Computed values

W$_2$SSe$_3$ (No. 11) by MACE-MPA-0+D3(BJ) (machine-learned potential) => cell volume V 239.8 Å³, number of formula units Z 2, volume per atom 19.98 Å³
ordered K$_{0.5}$Na$_{0.5}$NbN$_2$ (No. 82) by HSE => cell volume V (16 atoms) 273.3 Å³
Li$_{17}$Sr$_6$Si$_7$ (No. 225) by r²SCAN => cell volume V 2555 Å³, number of formula units Z 4, volume per atom 21.29 Å³
K$_3$SbS$_4$ (No. 36) by HSE => cell volume V (32 atoms) 967.4 Å³, volume per atom 30.23 Å³
Sc$_3$Si$_2$ (No. 127) by BEEF-vdW => cell volume V (Z = 2) 192.2 Å³
VCo2Au (P63mc) by GGA-PBE => cell volume V 344.9 Å³, number of formula units Z 6
CoTiAs$_2$O$_6$ (No. 163) by r2SCAN+U => cell volume V (20 atoms) 286.2 Å³
TbPd4Au (F-43m, No. 216) by SevenNet-0 (machine-learned potential) => cell volume V (Z = 4) 430.4 Å³
AgPuO(PO$_4$) (No. 15) by r2SCAN+U => cell volume V 481.9 Å³, number of atoms in the cell 32
Y$_3$RhIn$_3$Ge$_2$ (No. 189) by r²SCAN => cell volume V 197.1 Å³, number of atoms in the cell 9
ScAlAs2 (P4/mmm) by GGA-PBEsol => cell volume V (4 atoms) 77.22 Å³
RuRhAl$_2$ (No. 6) by GGA-PBEsol => cell volume V (12 atoms) 157.5 Å³
Mg2Cd3Se3Te2 (R3m) by r²SCAN => cell volume V (hexagonal axes) 911.8 Å³, number of formula units Z 3
CsGeICl$_2$ (No. 8) by HSE => cell volume V (Z = 2) 404.7 Å³
BeAl$_2$SnAs$_4$ (No. 121) by HSE => cell volume V 360.5 Å³, number of atoms in the cell 16
NbAu$_3$ (No. 194) by GGA-PBEsol => cell volume V (Z = 2) 137.3 Å³
GeHf2SiSb2 (P-4m2) by optB86b-vdW => cell volume V 122.1 Å³, number of atoms in the cell 6
Sc$_2$VO$_5$ (No. 1) by r2SCAN+U => cell volume V 440.8 Å³, number of formula units Z 5, volume per atom 11.02 Å³
antiperovskite Co$_3$SnC by SevenNet-l3i5 (machine-learned potential) => cell volume V (Z = 1) 56.74 Å³
SrLaGaO$_4$ (No. 107) by HSE => cell volume V 185.3 Å³, number of atoms in the cell 14, volume per atom 13.24 Å³
Hf$_3$Nb$_2$Al$_3$ (No. 193) by GGA-PBEsol => cell volume V 294.1 Å³, number of atoms in the cell 16
NbIr2Al3 (P4/mmm) by GGA-PBEsol => cell volume V (Z = 1) 86.23 Å³
Y$_4$Fe$_2$Ga$_5$ (No. 10) by r²SCAN => cell volume V (11 atoms) 233.1 Å³
HfZrGe (No. 129) by BEEF-vdW => cell volume V 120.8 Å³, number of atoms in the cell 6